Computed values

H<sub>3</sub>RhSc (Cmcm)
functional: DFT-r2SCAN
electrical resistivity due to phonon scattering at room temperature in the direction of highest conductivity, calculated with r²SCAN: 2.87 μΩ-cm

TiBeGe (P63/mmc)
functional: DFT-r2SCAN
electrical resistivity due to phonon scattering at room temperature in the direction of highest conductivity, calculated with r²SCAN: 16.44 μΩ-cm
ρ<sub>max</sub>/ρ<sub>min</sub> over crystal directions in r2SCAN: 1.16
r2SCAN electron-phonon resistivity at 77 K in the Ziman approximation: 1.68 μΩ-cm
phonon-limited TCR at room temperature: 0.413 % per K
r2SCAN Drude scattering time τ at room temperature: 33.8 fs
ħω_p (r²SCAN): 2.83 eV